Computed values

| Compound | Symmetry | Functional | Volume of the unit cell [Å³] | Number of formula units Z |
|---|---|---|---|---|
| Si9Sn | I-4 | PET-OMat-S (machine-learned potential) | 432.6 | 2 |